* Ta₆AlSi (space group #200): BEEF-vdW unit cell volume (Z = 1) 138.0 Å³
* MgVGa₂ (space group #215): PBE unit cell volume 284.0 Å³, number of atoms in the cell 16, volume per atom 17.75 Å³
* ZnTe (space group #136): PBEsol unit cell volume 235.5 Å³, number of formula units Z 4
* Li₂CaBr₄ (space group #12): PBEsol unit cell volume (Z = 2) 388.7 Å³, volume per atom 27.76 Å³
* Nb₄Ru₂CN (space group #164): RPBE unit cell volume (Z = 1) 113.8 Å³
* RuCu₃ (space group #47): TM unit cell volume (4 atoms) 48.03 Å³
* CeEu₂Si₄ (space group #71): r²SCAN unit cell volume 317.2 Å³, number of formula units Z 2
* MoCu₂Ga₄ (space group #139): r²SCAN unit cell volume 213.4 Å³, number of atoms in the cell 14
* YFe₂As₂ (space group #139): r²SCAN unit cell volume (Z = 2) 175.5 Å³
* Sb₂MnFeO₆ (space group #146): PBE (remark: not the ground state) unit cell volume (hexagonal axes, 30 atoms) 392.2 Å³
* RbLi₂As (space group #166): r²SCAN unit cell volume (hexagonal axes) 304.4 Å³, number of formula units Z 3, volume per atom 25.37 Å³
* CsRbHg₂ (space group #2): HSE06 unit cell volume 395.7 Å³, number of formula units Z 2
* InTi₂O₅ (space group #12): r²SCAN unit cell volume 401.6 Å³, number of atoms in the cell 32, volume per atom 12.55 Å³
* NaY₂Hf₄C₂N₅ (space group #166): PBEsol unit cell volume (hexagonal axes, Z = 3) 542.6 Å³, volume per atom 12.92 Å³
* CaTa₂O₆ (space group #59): r²SCAN unit cell volume (Z = 2) 209.2 Å³
* LiYPdSn (space group #216): BEEF-vdW unit cell volume (Z = 4) 310.7 Å³, volume per atom 19.42 Å³
* YInTe2Cl2 (space group Pc): PBE+D3(BJ) unit cell volume (12 atoms) 399.3 Å³, volume per atom 33.28 Å³
* NaBO₂ (space group #167): r2SCAN+rVV10 unit cell volume (hexagonal axes) 757.4 Å³, number of formula units Z 18
* FePtB (space group Ima2): PBEsol unit cell volume (12 atoms) 126.6 Å³
* Pd₃ZnAl₂ (space group #123): r²SCAN unit cell volume (Z = 1) 84.72 Å³, volume per atom 14.12 Å³
* La₂Pd₄Ge₃As (space group #99): r²SCAN unit cell volume (Z = 1) 194.9 Å³, volume per atom 19.49 Å³
* AgInS₂ (space group #166): vdW-DF2 unit cell volume (hexagonal axes) 277.2 Å³, number of atoms in the cell 12, volume per atom 23.10 Å³
* LiCu₃O₂ (space group #166): r2SCAN+rVV10 unit cell volume (hexagonal axes) 224.2 Å³, number of atoms in the cell 18
* Fr₂Ni₃Te₄ (space group #69): r²SCAN unit cell volume 1191 Å³, number of formula units Z 4